First-principles data

r2SCAN, against HSE06's band edges run on monoclinic AlTaO4 (aluminum orthotantalate) [C2/m], Be_Al defect finished: acceptor ionisation energy (EA − EV) = 1.74 eV, depth ΔE of the deepest defect level from the closer of Ec and Ev = 1.74 eV